Computed values

With r2SCAN+U, we obtain for BaMnO₄ (barium manganate) in P2₁2₁2₁ a formation energy from the elements of -2.0 eV atom⁻¹. In the lab, BaMnO4 (Pnma) shows a formation enthalpy of -282 kcal/mol, or -2.04 eV/atom.